When CaRe2O8 (space group P-3m1) is calculated with r²SCAN + spin-orbit coupling, the E_g (r2SCAN+SOC) is 4.37 eV.